Compound; Symmetry; System; Theory; Result
AgCuLa₂; R3m; -; PBEsol; "density of states within about 0.2 eV of the Fermi level 1.257 states/eV per atom; mean Fermi velocity 1.889 10⁵ m/s; elastic constant C11 46.73 GPa; elastic constant C12 46.43 GPa; elastic constant C13 48.78 GPa; elastic constant C33 63.34 GPa"
CoGaSn; F4̄3m; -; vdW-DF3-opt1; "density of states within about 0.2 eV of the Fermi level 0.666 states/eV per atom; mean Fermi velocity 6.075 10⁵ m/s"
Co4GeSi; P4/mmm; on the lattice of Pt4GeSi; PBEsol+SOC; "density of states within about 0.2 eV of the Fermi level 1.960 states/eV per atom; largest spin moment on one atom 0.899 μB; largest orbital moment on one atom, in size 0.080 μB"
Au₂MgSc; -; slab cut parallel to the (110) plane, thickness of about 9 Å, with substitution of the outermost Au by Ag; mBEEF; density of states within about 0.2 eV of the Fermi level 0.536 states/eV per atom
CrV₅; P6₃/mmc; (101̄0) face, thickness t = 12.8 Å; r2SCAN; density of states within about 0.2 eV of the Fermi level 0.912 states/eV per atom
In₂MnO₆Sn; R3; ε_biax = +1.5% in the (101̄0) plane; r²SCAN-L; "density of states within about 0.2 eV of the Fermi level 0.176 states/eV per atom; spin polarisation near the Fermi level 97.47 %; largest spin moment on one atom 4.505 μB"
MnFeS2; P-4m2; -; HSE06+D3(BJ); "density of states within about 0.2 eV of the Fermi level 0.332 states/eV per atom; spin polarisation near the Fermi level 97.72 %; largest spin moment on one atom 3.926 μB"
ordered Zr₂Ge₀.₅Si₀.₅; I422; -; r²SCAN+rVV10; density of states within about 0.2 eV of the Fermi level 0.440 states/eV per atom